Computed values

Compound & Symmetry & Method & Result \\
\hline
monoclinic AgBS$_2$ & C2/c, no. 15 & DFT (r2SCAN) & unit cell volume (16 atoms) 316.6 Å³ \\
trigonal IrRu & P-3m1, no. 164 & PET-MAD-S 1.6 (machine-learned potential) & volume of the conventional unit cell 55.81 Å³; number of atoms in the cell 4; volume per atom 13.95 Å³ \\
HfAl & P-6m2 & DFT (PBE) & unit cell volume 39.38 Å³; number of atoms in the cell 2 \\
β-Ge$_3$N$_4$ & P6$_3$/m, no. 176 & PET-OMAD-S+D3(BJ) (machine-learned potential) & unit cell volume (Z = 2) 170.9 Å³ \\
TbMnSi2 & Cmcm & DFT (r2SCAN) & volume of the unit cell 269.3 Å³; number of atoms in the cell 16 \\
TlAgTe2 & I-4m2 & hybrid DFT (HSE06) & volume of the unit cell 235.7 Å³; number of atoms in the cell 8 \\
tetragonal PtRh$_3$Mn$_4$ & P4/mmm, no. 123 & DFT (r2SCAN) & volume of the conventional unit cell 113.0 Å³; number of atoms in the cell 8 \\
Ruddlesden-Popper SnBa$_2$O$_4$ & - & rigid-ion Morse (force field) & conventional cell volume 229.1 Å³; number of formula units Z 2 \\
tetragonal Hf$_3$C$_2$ & P4/mbm, no. 127 & DFT (PBEsol) & cell volume V 132.8 Å³; number of atoms in the cell 10; volume per atom 13.28 Å³ \\
orthorhombic B$_5$N$_3$PAs & Imm2, no. 44 & DFT (PBEsol) & volume of the unit cell 165.4 Å³; number of atoms in the cell 20 \\
rhombohedral Ir$_2$Ti$_6$TaHf$_3$ & R3m, no. 160 & DFT (PBEsol) & volume of the unit cell (hexagonal axes) 617.2 Å³; number of formula units Z 3 \\
SeS2 & R-3m & rev-vdW-DF2 & volume of the conventional unit cell (hexagonal axes, Z = 3) 193.1 Å³ \\
orthorhombic Sc$_4$AsSb$_3$ & Cmmm, no. 65 & AM05 & conventional cell volume 372.7 Å³; number of formula units Z 2 \\
orthorhombic SnInNaO$_4$ & Pnma, no. 62 & DFT (r2SCAN) & conventional cell volume (28 atoms) 347.8 Å³; volume per atom 12.42 Å³ \\
L12 Zn$_3$Nb & - & PET-OMAD-S (machine-learned potential) & volume of the conventional unit cell 58.32 Å³; number of atoms in the cell 4 \\
NaCl-type CsI & - & revPBE & cell volume (8 atoms) 481.3 Å³; volume per atom 60.16 Å³ \\
HfZr3Au6In6 & I-42m & DFT (PBE) & conventional cell volume (32 atoms) 655.1 Å³ \\
Li2Er4H4S5 & R-3m & DFT (PBEsol) & volume of the conventional unit cell (hexagonal axes) 633.1 Å³; number of atoms in the cell 45 \\
rhombohedral V$_2$Mo$_2$C$_3$ & R3m, no. 160 & PET-OMAD-S (machine-learned potential) & cell volume V (hexagonal axes) 215.6 Å³; number of formula units Z 3; volume per atom 10.26 Å³ \\
orthorhombic RhBiTe & Pmn2$_1$, no. 31 & DFT (r2SCAN) & cell volume 147.0 Å³; number of formula units Z 2 \\
orthorhombic Ag$_3$BrI$_2$ & Imm2, no. 44 & PET-OMAD-S (machine-learned potential) & volume of the conventional unit cell 385.2 Å³; number of formula units Z 2 \\
tetragonal CdCsCl$_2$Br & P4/mmm, no. 123 & PET-OMAD-S+D3(BJ) (machine-learned potential) & cell volume V 143.7 Å³; number of atoms in the cell 5 \\
TiP3O9 & Cc & DFT (r2SCAN) & conventional cell volume 1977 Å³; number of atoms in the cell 156 \\
tetragonal SnBaO$_2$ & P4mm, no. 99 & DFT (r2SCAN) & unit cell volume 74.53 Å³; number of formula units Z 1 \\